Simulation summary

Task: estimate the CHGNet 0.3.0+D3(BJ) (machine-learned potential) result for Sc3Al2N5 (space group R-3m) (+3% biaxial strain in the (0001) plane).
Answer: lowest q = 0 optical phonon frequency ν_opt (minus sign if imaginary) 93.94 cm⁻¹